DFT results

* ditantalum carbide (Pnma): r2SCAN meta-GGA nearest neighbours (Ta–C) 2.17 Å
* C8H6BrIN2O3 (P-1): r2SCAN+rVV10 nearest neighbours (H–N) 1.02 Å, nearest neighbours (C–H) 1.08 Å, nearest neighbours (O–N) 1.22 Å, nearest neighbours (C–O) 1.23 Å, nearest neighbours (C–C) 1.39 Å, nearest neighbours (C–Br) 1.88 Å
* HfZr14Ti (Amm2): r2SCAN meta-GGA nearest neighbours (Zr–Ti) 2.95 Å, nearest neighbours (Zr–Zr) 3.08 Å, nearest neighbours (Hf–Zr) 3.11 Å
* Sc2MnPt3Si4 (P-4m2): r2SCAN meta-GGA nearest neighbours (Pt–Si) 2.35 Å, nearest neighbours (Mn–Si) 2.47 Å, nearest neighbours (Sc–Si) 2.90 Å
* LaFe10Si2 (Immm): r2SCAN meta-GGA nearest neighbours (Fe–Fe) 2.38 Å, nearest neighbours (Fe–Si) 2.44 Å, nearest neighbours (La–Fe) 3.05 Å
* MgAuZn (P63/mmc): r2SCAN meta-GGA nearest neighbours (Au–Zn) 2.58 Å, nearest neighbours (Mg–Mg) 2.95 Å
* Mg17GaAl11 (Cm): r2SCAN meta-GGA nearest neighbours (Ga–Al) 2.66 Å, nearest neighbours (Al–Al) 2.68 Å, nearest neighbours (Mg–Ga) 2.84 Å, nearest neighbours (Mg–Al) 2.87 Å, nearest neighbours (Mg–Mg) 3.02 Å
* LiTaMo2O6 (R3): r2SCAN+U nearest neighbours (Ta–O) 1.92 Å, nearest neighbours (Li–O) 1.95 Å, nearest neighbours (Mo–O) 2.11 Å
* RbSrUBr6 (P-31c): r2SCAN+U nearest neighbours (U–Br) 2.93 Å, nearest neighbours (Sr–Br) 3.05 Å, nearest neighbours (Rb–Br) 3.47 Å
* Ti4C2SbTe (P-6m2): r2SCAN meta-GGA nearest neighbours (Ti–C) 2.18 Å, nearest neighbours (Ti–Te) 2.82 Å, nearest neighbours (Ti–Sb) 2.89 Å
* Ti6FeGe2 (P-62m): r2SCAN meta-GGA nearest neighbours (Ti–Fe) 2.39 Å, nearest neighbours (Ti–Ge) 2.70 Å
* YAu3Ga3 (P21/m): r2SCAN meta-GGA nearest neighbours (Au–Ga) 2.55 Å, nearest neighbours (Y–Au) 3.05 Å
* Ba6AuSe2I3 (C2/m): r2SCAN+rVV10 nearest neighbours (Ba–Au) 3.23 Å, nearest neighbours (Ba–Se) 3.27 Å, nearest neighbours (Ba–I) 3.59 Å
* YGaIrO6 (P-31c): r2SCAN meta-GGA nearest neighbours (Ir–O) 1.93 Å, nearest neighbours (Ga–O) 1.97 Å, nearest neighbours (Y–O) 2.29 Å
* Mg4Au3Sn (R-3m): r2SCAN meta-GGA nearest neighbours (Mg–Au) 2.75 Å, nearest neighbours (Mg–Sn) 2.95 Å
* Zn2SnSe4 (I-4): r2SCAN+rVV10 nearest neighbours (Zn–Se) 2.45 Å, nearest neighbours (Sn–Se) 2.55 Å
* BaYB12 (Fm-3m): r2SCAN meta-GGA nearest neighbours (B–B) 1.68 Å, nearest neighbours (Ba–B) 3.07 Å, nearest neighbours (Y–B) 3.07 Å
* BaCa2MgPd (P4/mmm): r2SCAN meta-GGA nearest neighbours (Mg–Pd) 2.72 Å, nearest neighbours (Ca–Pd) 2.81 Å, nearest neighbours (Ba–Ca) 3.92 Å
* Sr3InO (P63/mmc): r2SCAN+rVV10 nearest neighbours (Sr–O) 2.54 Å, nearest neighbours (Sr–In) 3.67 Å
* Sc4Nb2Ge3C3 (C2/c): r2SCAN meta-GGA nearest neighbours (Nb–C) 2.14 Å, nearest neighbours (Sc–C) 2.30 Å, nearest neighbours (Ge–Ge) 2.77 Å
* Sn8Sb3 (R-3m): r2SCAN+rVV10 nearest neighbours (Sn–Sn) 3.01 Å, nearest neighbours (Sn–Sb) 3.02 Å
* (C4H6O4)(CH4N2S)2 (P-1): r2SCAN+rVV10 nearest neighbours (H–N) 1.01 Å, nearest neighbours (C–H) 1.09 Å, nearest neighbours (C–O) 1.21 Å, nearest neighbours (C–N) 1.33 Å, nearest neighbours (C–S) 1.71 Å
* Ba2LaInSe4 (P2/m): r2SCAN+rVV10 nearest neighbours (La–Se) 3.01 Å, nearest neighbours (Ba–Se) 3.20 Å, nearest neighbours (In–Se) 3.20 Å
* ZrRuRh2B (P4/mmm): r2SCAN meta-GGA nearest neighbours (Rh–B) 2.04 Å, nearest neighbours (Ru–B) 2.07 Å, nearest neighbours (Zr–Ru) 2.89 Å
* Sc3SiC3 (Cmcm): r2SCAN meta-GGA nearest neighbours (Si–C) 1.85 Å, nearest neighbours (Sc–C) 2.18 Å
* CaNi2Zn10 (Fmmm): r2SCAN meta-GGA nearest neighbours (Ni–Zn) 2.47 Å, nearest neighbours (Zn–Zn) 2.50 Å, nearest neighbours (Ca–Zn) 3.02 Å
* Mg2Rh5B2Sb (P4/mbm): r2SCAN meta-GGA nearest neighbours (Rh–B) 2.16 Å, nearest neighbours (Rh–Sb) 2.67 Å, nearest neighbours (Mg–B) 2.73 Å
* CeGdH2Br4 (P-6m2): r2SCAN+rVV10 nearest neighbours (Ce–H) 2.28 Å, nearest neighbours (Gd–H) 2.28 Å, nearest neighbours (Gd–Br) 2.96 Å, nearest neighbours (Ce–Br) 3.02 Å
* Sr24Ta8O43 (P1): r2SCAN meta-GGA nearest neighbours (Ta–O) 1.88 Å, nearest neighbours (Sr–O) 2.36 Å
* Ir2MoIn (P4/mmm): r2SCAN meta-GGA nearest neighbours (Ir–Mo) 2.71 Å, nearest neighbours (In–In) 2.87 Å
* TaCoRhZn (F-43m): r2SCAN meta-GGA nearest neighbours (Co–Zn) 2.62 Å, nearest neighbours (Ta–Rh) 2.62 Å
* Zr2Ti3Ga4 (P21/c): r2SCAN meta-GGA nearest neighbours (Ga–Ga) 2.51 Å, nearest neighbours (Ti–Ga) 2.57 Å, nearest neighbours (Zr–Ga) 2.77 Å